Calculated properties

formula, space group, case, method, remark, result
Ti5V3, #123, -, r2SCAN-L, -, calculated band gap 0.00 eV
wurtzite AlN, P63mc, O on N's site next to a vacancy of N, r²SCAN, O_N–v_N(+4) may not be converged, "binding energy ((O_N-V_N)^+4 from O_N^+1 + V_N^+3, positive means attraction) -1.35 eV"
HfSe2S, P21/m, -, r2SCAN+rVV10, -, enthalpy of formation -1.27 eV per atom
Mn2VGe, #225, -, r²SCAN, -, interband part of Im ε(ω) at a photon energy of 0.5 eV 19; interband part of Im ε(ω) at a photon energy of 0.75 eV 17; interband part of Im ε(ω) at a photon energy of 1 eV 16; interband part of Im ε(ω) at a photon energy of 1.25 eV 17; interband part of Im ε(ω) at a photon energy of 1.5 eV 23; interband part of Im ε(ω) at a photon energy of 2 eV 27
C3H5CuN4S, #14, -, r2SCAN+rVV10, -, elastic tensor component C44 13.6 GPa; elastic tensor component C55 11.3 GPa; elastic tensor component C66 11.7 GPa; elastic tensor component C15 -5.2 GPa; elastic tensor component C25 2.5 GPa; elastic tensor component C35 -12.6 GPa
BaV2(P2O7)2, #2, "(010) face, outermost layer a half layer of Ba, subsurface O", r2SCAN+U, -, specific surface energy 0.69 J m⁻²
CaLaTi2O6, #3, -, r2SCAN+U, -, electron band mass 1.40 m0
CaLaRh, #156, -, r2SCAN+rVV10, -, product of resistivity and electron mean free path along the least favourable axis 65.9 ×10⁻¹⁶ Ω m²
Ge/Ga0.625In0.375P (substrate: Ge(110)), -, -, HSE06+SOC, -, valence band lineup (Ge measured from Ga0.625In0.375P) 0.973 eV; calculated Eg(Ge) 0.716 eV; calculated Eg(In0.375Ga0.625P) 1.941 eV
TiVMoCo, #99, -, r²SCAN, -, density of states at the Fermi energy 0.72 per eV per atom
olivine-type NaYGeO4, -, temp. 300 K, r²SCAN, -, a-axis κph within one 100 nm crystallite 3.0 W/mK; lattice thermal conductivity along the b axis within a single 100 nm grain 4.3 W/mK; grain-interior phonon thermal conductivity parallel to c at 100 nm grain size 3.4 W/mK
HgCd7Te8, #216, -, r2SCAN+rVV10, -, mean linear CTE at room temperature 4.6 ppm/K; linear thermal expansivity α averaged over the range 300–1000 K 4.8 ppm/K; mean linear CTE at room temperature (full QHA) 4.8 ppm/K; Grüneisen parameter γ at room temperature 0.50; thermal pressure slope αV·KT at room temperature 0.58 MPa/K; ZPE-induced relative change in equilibrium volume 0.26 % of volume
In2UI4Cl2, #12, -, r2SCAN+rVV10, -, principal EFG component Vzz at the In site 0.59 ×10²¹ V/m²; In-site field-gradient asymmetry parameter 0.63; abs(CQ) for In 11.0 MHz; frequency of the uppermost In NQR line 1.78 MHz; principal EFG component Vzz at the I site -9.36 ×10²¹ V/m²; I-site field-gradient asymmetry parameter 0.17
triclinic Ag2Mo2O7, -, n-type carriers, HSE06+SOC, -, (S²σ/τ)_max at room temperature 10 ×10¹⁰ W/(m K² s); (S²σ/τ)_max at T = 600 K 19 ×10¹⁰ W/(m K² s); (S²σ/τ)_max at T = 900 K 20 ×10¹⁰ W/(m K² s)
wurtz-stannite Cu2HgSiS4, -, "(120) face, outermost layer Si, subsurface CuS", r²SCAN, -, out-of-plane displacement of outer silicon atoms (positive away from the slab centre) -0.79 Å
CuZn8, I4/mmm, -, r²SCAN, -, average atomic basin volume of copper from Bader analysis 13.5 Å3; average atomic basin volume of zinc from Bader analysis 13.8 Å3
Ba3Mn2TiO9, #194, -, r2SCAN+U, -, energy separation to the next valence band of the same spin 0.00 eV
Cu2MoO5, #12, -, r²SCAN, -, D_calc 4.72 g/cm3; formation energy ΔEcp relative to the most competing phases 31 meV per atom; cohesion energy 4.85 eV per atom
V6Cr5Ge, #71, -, r²SCAN, -, net spin moment 0.05 Bohr magnetons per atom
tetragonal KBH4, -, Sr_K defect, r2SCAN with HSE06 band edges, -, unpaired electron count at charge +1 0.00; unpaired electron count at charge 0 1
Fr2AmO3, #36, -, r2SCAN shifted to the HSE06 gap, -, calculated blueshift of the absorption onset from the bandgap 0.00 eV; threshold energy for direct absorption of 10 per micrometer 2.68 eV; absorption coefficient at 589 nm from direct transitions 3.4 per μm; η_max of an ideal 0.5 μm thick solar cell (direct transitions only) 18.6 %
C11H15N3O3, #4, -, r2SCAN+rVV10 shifted to the HSE06 gap, -, long-wavelength index of refraction 1.87; high-frequency dielectric constant 3.50; RI at 589 nm 2.08; Δn(λ → ∞) 0.540; birefringence (λ = 589 nm) 0.976; threshold energy for direct absorption of 1 per micrometer 2.81 eV
SrCo2In9, #191, "(20-21) face, NM calculation", r²SCAN, -, electron work function 4.02 eV
ZrSnS3Se, Pmn21, "sheet, 2 layers", r2SCAN+D3(BJ), doubtful, surface ionization potential (IP) 6.64 eV